Calculated properties

Formula; Symmetry; System; Method; Lowest optical phonon at the zone centre (negative if imaginary) [cm⁻¹]
orthorhombic Sr₄SeTe₃; Cmmm; -; DFT (r2SCAN); 53.57
monoclinic SrCaBi₄O₈; Cm; +2.4% biaxial strain in the (100) plane; rVV10; 33.51